Computed values

Compound & Space group & Method & Energy above hull (E_hull) [meV per atom] & Cohesive energy of the solid [eV/atom] & Density of states at the Fermi energy [per eV per atom] & Unenhanced Sommerfeld coefficient γ [mJ/(mol K²)] & Mass density [g/cm^3] & ΔH_f (incl. SOC) [eV/atom] \\
\hline
ZrPuB4 & No. 191 & DFT-r2SCAN & 0.0 & 6.40 & 0.30 & 4.26 & 9.45 & -0.807 \\
Ag4InSn & F-43m & DFT-r2SCAN & 105 & 2.79 & 0.30 & 4.26 & 9.11 & 0.069 \\
Ir2RhSc4 & No. 166 & DFT-r2SCAN & 6 & 6.11 & 0.58 & 9.59 & 8.52 & -0.984 \\
La3Pt4Al2 & C2/m & DFT-r2SCAN & 50 & 5.82 & 0.74 & 15.66 & 10.34 & -1.160 \\